DFT results

Formula  Theory  Remark  Result
TaNi2Ga on diamond(110)  r2SCAN with HSE06 band edges  this method failed its lab check  electron barrier height 4.34 eV; hole barrier height 0.96 eV
InAs (100)/Sc$_{3}$CoC$_{4}$ interface  r2SCAN with HSE06 band edges  this method failed its lab check  electron barrier height -0.64 eV; hole barrier height 0.89 eV
P-3m1 Sc2C(01-11) on R-3m AgInO2(01-12)  r2SCAN+rVV10 with HSE06 band edges  this method failed a lab check: a barrier's change between two metals on one substrate  electron barrier height -0.49 eV; hole barrier height 2.11 eV
Mo on BAs(001)  r2SCAN with HSE06 band edges  this method failed a lab check: a barrier's change between two contacts on one III–V crystal; this method failed a lab check: a barrier's change between two nitrides or other such compounds on Si or Ge  electron barrier height 1.26 eV; hole barrier height 0.50 eV
amorphous Al1O1.29N0.14 on SiGe  r2SCAN with hybrid band edges  a learned potential made the glass; this method failed its lab check  conduction band offset (CBO, Al$_{1}$O$_{1.29}$N$_{0.14}$ relative to SiGe) 2.255 eV; valence band offset (VBO, hole barrier) 3.343 eV
InAlAs$_{2}$ (110)/PtAl$_{2}$ interface  r2SCAN with HSE06 band edges  this method failed its lab check  electron barrier height 0.52 eV; hole barrier height 0.84 eV
AlN (0001)/Pd$_{2}$B interface  r2SCAN with HSE06 band edges  this method failed its lab check  electron barrier height 2.89 eV; hole barrier height 2.72 eV
Ir$_{2}$Si (010) (Pnma) on SrO (100) (Fm$\bar{3}$m)  r2SCAN+rVV10 with HSE06 band edges  this method failed a lab check: a barrier's change between two metals on one substrate  electron barrier height 2.07 eV; hole barrier height 2.70 eV
R-3m PdCoO2(0001) on R-3 ScCl3(0001), fit 2  r2SCAN+rVV10 with HSE06 band edges  this method failed a lab check: a barrier's change between two metals on one substrate  electron barrier height 1.07 eV; hole barrier height 4.08 eV
Pnma PtGe(101) on R-3c Al2O3(01-12)  r2SCAN+rVV10 with HSE06 band edges  this method failed a lab check: a barrier's change between two metals on one substrate  electron barrier height 4.24 eV; hole barrier height 3.96 eV
6H-SiC (0001)/Sb interface  r2SCAN with HSE06 band edges  this method failed its lab check  electron barrier height 0.65 eV; hole barrier height 2.26 eV
In (101)–SiO$_{2}$ (110) (rutile structure) interface  r2SCAN+rVV10 with HSE06 band edges  -  electron barrier height 2.93 eV
AlN (000$\bar{1}$)/CoGa$_{3}$ interface  r2SCAN with HSE06 band edges  this method failed its lab check  electron barrier height 2.91 eV; hole barrier height 2.70 eV
Pb (111)–SiO$_{2}$ (001) (α-cristobalite structure) interface  r2SCAN+rVV10 with HSE06 band edges  -  electron barrier height 3.34 eV
Nb$_{5}$Se$_{4}$ (100) (I4/m) on KBr (100) (Fm$\bar{3}$m)  r2SCAN+rVV10 with HSE06 band edges  this method failed a lab check: a barrier's change between two metals on one substrate  electron barrier height 1.81 eV; hole barrier height 3.71 eV
GaSb (100)/Sm interface  r2SCAN with HSE06 band edges  this method failed a lab check: a barrier's change between two contacts on one III–V crystal; this method failed a lab check: a barrier's change between two nitrides or other such compounds on Si or Ge; 4f levels left out  electron barrier height 0.04 eV; hole barrier height 0.50 eV
Si (111)/TiSi interface, with segregated N  r2SCAN with HSE06 band edges  this method failed its lab check  electron barrier height 0.44 eV; hole barrier height 0.68 eV
PtGe2 on AlGaSb2(001)  r2SCAN with HSE06 band edges  this method failed a lab check: a barrier's change between two contacts on one III–V crystal; this method failed a lab check: a barrier's change between two nitrides or other such compounds on Si or Ge  electron barrier height 0.55 eV; hole barrier height 0.29 eV
AlSb (110)/In interface  r2SCAN with HSE06 band edges  this method failed a lab check: a barrier's change between two contacts on one III–V crystal; this method failed a lab check: a barrier's change between two nitrides or other such compounds on Si or Ge  electron barrier height 1.13 eV; hole barrier height 0.446 eV
YSi$_{2}$ (10$\bar{1}$0) (P6/mmm) on ZrO$_{2}$ (100) (P4$_{2}$/nmc), coincidence cell 3  r2SCAN+rVV10 with HSE06 band edges  this method failed a lab check: a barrier's change between two metals on one substrate  electron barrier height 1.04 eV; hole barrier height 4.65 eV
3C-SiC channel with an a-Er$_{0.7}$Hf$_{0.3}$O$_{1.65}$ dielectric  r2SCAN with hybrid band edges  a learned potential made the glass; this method failed its lab check; 4f levels left out  conduction band offset (CBO, Er$_{0.7}$Hf$_{0.3}$O$_{1.65}$ relative to 3C-SiC) 2.883 eV; valence band offset (VBO, hole barrier) 0.918 eV
monolayer MoTe2 on Ti(10-11)  r2SCAN+rVV10 with HSE06 band edges  this method failed a lab check: a barrier's change between two contacts, against spectra  electron barrier height 0.647 eV; hole barrier height 0.729 eV
InAs channel with an a-Ti$_{0.8}$Sc$_{0.2}$O$_{1.9}$ dielectric  r2SCAN with hybrid band edges  a learned potential made the glass; this method failed its lab check  conduction band offset (CBO, Ti$_{0.8}$Sc$_{0.2}$O$_{1.9}$ relative to InAs) 2.13 eV; valence band offset (VBO, hole barrier) 2.405 eV
Fm-3m PrH2(111) on P4/nmm PrSF(001)  r2SCAN+rVV10 with HSE06 band edges  this method failed a lab check: a barrier's change between two metals on one substrate; 4f levels left out  electron barrier height -0.374 eV; hole barrier height 2.45 eV